Simulation summary

| Formula | Symmetry | Method | Result |
|---|---|---|---|
| Ti4IrAg | P4/mmm | r²SCAN-L | conventional cell volume 98.47 Å³; number of atoms in the cell 6 |
| CaAl2TaS6 | P1 | DFT (r2SCAN) | cell volume V (60 atoms) 1362 Å³ |
| Sr3TiGeO7 | I4mm | DFT (r2SCAN) | cell volume V 301.2 Å³; number of atoms in the cell 24 |
| Sc3MnSi3 | C2/m | DFT (r2SCAN) | volume of the conventional unit cell 488.0 Å³; number of atoms in the cell 28 |
| Zn2As2O7 | C2/c | hybrid DFT (HSE06) | unit cell volume (Z = 4) 558.3 Å³; volume per atom 12.69 Å³ |
| Zn2SbBr | P3m1 | PET-OMat-S (machine-learned potential) | unit cell volume (4 atoms) 123.2 Å³ |
| PdAg2 | P-3m1 | SevenNet-0 (machine-learned potential) | conventional cell volume 51.33 Å³; number of atoms in the cell 3 |
| KZnPS4 | I222 | r²SCAN+rVV10 | conventional cell volume 346.6 Å³; number of atoms in the cell 14 |
| LaZrO2N | Pnma | DFT (PBE) | cell volume V (Z = 4) 285.0 Å³ |
| Ti3RePd10Cu2 | Pmmm | SevenNet-l3i5 (machine-learned potential) | cell volume 238.0 Å³; number of formula units Z 1 |
| K3BiCl6 | P42/m | r²SCAN+rVV10 | volume of the unit cell 578.6 Å³; number of atoms in the cell 20 |
| CaMgCu2As2 | P21/m | DFT (r2SCAN) | conventional cell volume 214.7 Å³; number of atoms in the cell 12 |
| HfZr2NbN4 | Pmmm | BEEF-vdW | unit cell volume 94.01 Å³; number of atoms in the cell 8; volume per atom 11.75 Å³ |
| LaYSc2O6 | Cm | SevenNet-l3i5 (machine-learned potential) | cell volume V (20 atoms) 272.3 Å³ |
| CsCl-type ScCo | - | hybrid DFT (HSE06) | conventional cell volume (Z = 1) 33.41 Å³ |
| Li2TeS | Cm | DFT (r2SCAN) | unit cell volume 187.3 Å³; number of formula units Z 2 |